Calculated properties

Crystal & Functional & Remark & n-type Schottky barrier height [eV] & p-type Schottky barrier height [eV] \\
\hline
Y$_5$Ge$_3$/3C-SiC (110) contact & r2SCAN with HSE06 band edges & this method failed its lab check & 0.51 & 1.71 \\
monolayer SnS2 on IrO2(110) & r2SCAN+rVV10 with HSE06 band edges & this method failed a lab check: a barrier's change between two contacts, against spectra & 0.927 & 1.536 \\